{"compound": "monoclinic NiP2", "method": "vdW-DF-cx", "unit cell volume [Å³]": 172.3, "number of formula units Z": 4}
{"compound": "trigonal YCu2As2", "space_group": "P-3m1", "method": "AM05", "cell volume [Å³]": 90.42, "number of atoms in the cell": 5, "volume per atom [Å³]": 18.08}
{"compound": "Zr2Rh5As", "space_group": "Pbam", "method": "DFT (r2SCAN)", "unit cell volume (16 atoms) [Å³]": 245.0}
{"compound": "LaPdGa4", "space_group": "Cmcm", "method": "DFT (PBEsol)", "unit cell volume [Å³]": 452.9, "number of atoms in the cell": 24}
{"compound": "NdPd2Pb2", "space_group": "I4/mmm", "method": "DFT (r2SCAN)", "remark": "not the ground state", "cell volume (Z = 2) [Å³]": 250.0}
{"compound": "triclinic In2GaBP4", "space_group": "P1", "method": "DFT (r2SCAN)", "unit cell volume [Å³]": 325.1, "number of atoms in the cell": 16, "volume per atom [Å³]": 20.32}
{"compound": "hexagonal SrCaO2", "space_group": "P-6m2", "method": "MACE-MPA-0 (machine-learned potential)", "unit cell volume [Å³]": 63.71, "number of formula units Z": 1}
{"compound": "filled skutterudite TbFe4P12", "method": "DFT (r2SCAN)", "unit-cell volume [Å³]": 466.8, "number of formula units Z": 2}